DFT results

Calculations on AgRhF5 [C2/c] with PBEsol+U yield a low-frequency dielectric constant of 7.
With r2SCAN+rVV10, we obtain for Li4HI5 [Cm] an effective mass of holes in the a direction of 1.9 m_0, a hole effective mass along b of 1.9 m_0 and a hole effective mass perpendicular to the ab plane of 26 m_0.
Calculations on CrTi₂Te₆ [C2/m] with r2SCAN+rVV10 yield a magnitude of the Ti quadrupole coupling constant of 15.1 MHz and a frequency of the uppermost Ti NQR line of 3.23 MHz.
With PET-OMAD-S (machine-learned potential), we obtain for Hf₃Ag [Pm3̄n] an isotropic shear modulus μ (Hill approximation) of 43.23 GPa, a VRH Young's modulus of 114.9 GPa, an elastic stiffness coefficient c11 of 192.8 GPa, an elastic stiffness coefficient c12 of 71.41 GPa, an elastic stiffness coefficient c44 of 34.36 GPa and a highest Γ-point phonon frequency of the simulation cell of 188.0 cm⁻¹.
Calculations on Mn₄As₆S₃ [R3m] with DFT-r2SCAN yield a shortest Mn–S bond length of 2.30 angstrom, an As–As nearest-neighbor distance of 2.40 angstrom and a shortest Mn–As bond length of 2.45 angstrom.
Calculations on La₂PtGe₃ [Imm2] (in the La₂PtSi₃ lattice) with BLYP yield a computed bandgap of 0.0 eV.
Calculations on BaRh₂GaSn [I4mm] with DFT-r2SCAN yield a small-sphere absorption in water over the 400–700 nm range of 20 μm²/μm³ and a small-sphere absorption in water over the 700–1350 nm range of 7.0 μm²/μm³.
With DFT-r2SCAN, we obtain for YRu₂Zn₂B [P4/mmm] a small-sphere absorption in water over the 400–700 nm range of 16 μm²/μm³ and a small-sphere absorption in water over the 700–1350 nm range of 8.7 μm²/μm³.
Calculations on the magnesium vacancy in SrLaMgTaO₆ [Pc] (in the growth limit that most favours this defect) with r2SCAN with HSE06 band edges yield a formation energy at the VBM for charge state -2 of 7.00 eV.
Calculations on TiSi₂(001) [Fddd] grown on cubic CdS(110) with r2SCAN+rVV10 (remark: this method failed a lab check: work of separation) yield a W_sep of 1.08 J m-2.
With DFT-r2SCAN, we obtain for Ca₂PtGe₃ [P6/mmm] an incompressibility of 70 GPa.
With DFT-r2SCAN, we obtain for the neutral calcium vacancy in Ca₂ZrO₄ [Pbam] (calcium-rich environment) a defect formation enthalpy ΔH_f of 9.5 eV.
Calculations on the (2 1 1̄) surface of Y₇ScO₁₂ [C2/c] (terminated by 3 O, with 2 O beneath, from the bulk band edges) with DFT-r2SCAN yield a surface ionization energy of 6.2 eV.
With r2SCAN+rVV10, we obtain for CsRbAuSb [P2₁/m] a highest phonon frequency ω_max of 185 cm⁻¹, a maximum ω_LO(Γ) of 185 cm⁻¹, a phonon band centre of 72 cm⁻¹, a Debye temperature Θ_D based on the mean phonon frequency ⟨ω⟩ of 137 K, a largest phonon DOS gap of 26 cm⁻¹ and a ZPE of 13.3 meV per atom.
Calculations on Fe₇Al₂ [P3̄m1] ((0001) biaxial strain, ε = +3.6%) with DFT-PBEsol yield a frequency of the lowest Γ-point optical mode (negative values denote imaginary frequencies) of 109.2 cm⁻¹.
With r2SCAN+U, we obtain for BaLaBiFeO₆ [Cm] a ρ_calc of 7.39 g cm⁻³.
Calculations on BaAg₄Au₈ [I4/mmm] with DFT-r2SCAN yield a volume per atom of 20 Å3/atom.
With DFT-r2SCAN, we obtain for KGeSb [P6₃mc] a volume per atom of 32 Å3/atom.
Calculations on chlorine substituting for carbon in Mo₄InGeC₂ [P6̄m2] (1 out of 8) with DFT-PBEsol yield a DOS near E_F (about ±0.4 eV) of 0.578 states/eV per atom.
With r2SCAN shifted to the HSE06 gap, we obtain for Yb₄Ge₃O₉F₆ [Cmcm] an energy at which direct absorption first reaches 1 per micrometre of 4.62 eV, a computed excess of the optical onset over the energy gap of 0.03 eV, an energy at which direct absorption first reaches 10 per micrometre of 9.37 eV, an absorption coefficient at 589 nm from direct transitions of 0.00 per μm and a theoretical maximum power conversion efficiency of a 0.5 μm thick solar cell from direct absorption of 0.0 %.
Calculations on the (1 1 0) surface of NiCuTe [F4̄3m] (8.2 Å thick film) with DFT-r2SCAN yield a computed bandgap of 0.0 eV.
With DFT-r2SCAN, we obtain for SnSi₆Ge₇ [Cm] a lattice constant a of 17.34 angstrom, a unit cell dimension b of 3.975 angstrom and a unit-cell parameter c of 9.739 angstrom.
With DFT-HSE06, we obtain for the tellurium vacancy paired with indium substituting for cadmium in CdTe an association energy (energy cost of separating the pair) for (In_Cd–V_Te)••• formed from In_Cd• + V_Te•• of -0.92 eV, an association energy (energy cost of separating the pair) for (In_Cd–V_Te)• formed from In_Cd• + V_Te× of 0.62 eV and an association energy (energy cost of separating the pair) for (In_Cd–V_Te)′ formed from In_Cd• + V_Te× + 2 e⁻ of 0.73 eV.
Calculations on Rb₃PaSe₄ [Cmmm] with r2SCAN+rVV10 yield a volume per atom of 35 Å3/atom.
Calculations on ThPo₂ [P3̄m1] with r2SCAN+rVV10 shifted to the HSE06 gap yield a long-wavelength refractive index of 3.10, a high-frequency dielectric constant ε_∞ of 9.63, a n at 589 nm of 4.25, a birefringence in the long-wavelength limit of 0.365, a birefringence at 589 nm of 1.343 and an energy at which direct absorption first reaches 1 per micrometre of 1.86 eV.
With SevenNet-l3i5 (machine-learned potential), we obtain for CuTa₂O₆ [Cmmm] a volume per atom of 12 Å3/atom.
Calculations on La₂ScSnC [P4/mmm] with DFT-r2SCAN yield an unscreened free-carrier plasma energy ħω_p of 2.81 eV, a minimum unscreened plasma energy over polarizations of 2.69 eV, a lowest plasmon excitation energy of 12.72 eV, an opaque-surface solar absorptance α_sol of 53 %, a VLT (10 nm film) of 29 % and a width of the hyperbolic region of 0.00 eV.
With r2SCAN with HSE06 band edges, we obtain for a Ca₅Si₃/Si(100) Schottky contact, with Pd segregated at the interface (remark: this method failed its lab check) a Schottky barrier Φ_n of 0.73 eV and a Schottky barrier Φ_p of 0.39 eV.
With DFT-r2SCAN, we obtain for the (1 1 0) surface of NaO [Cmce] (8.6 Å thick film) a surface electron affinity of 0.9 eV.
Calculations on Co3Ga2Al [I4/mmm] (I4/mmm order with 56% unlike pairs) with SevenNet-0 (machine-learned potential) yield an enthalpy of formation of -0.4 eV per atom.
Calculations on La2CuGe3 [Fmmm] with DFT-r2SCAN yield a Ge 4s orbital occupancy per atom of 1.3, a Ge 4s-band center vs. E_F (occupied states) of -9.06 eV, a Ge 4p orbital occupancy per atom of 2.9 and a Ge 4p-band center vs. E_F (occupied states) of -3.02 eV.
With DFT-r2SCAN, we obtain for LaMgCu [Pmma] an enthalpy of formation of -0.2 eV per atom.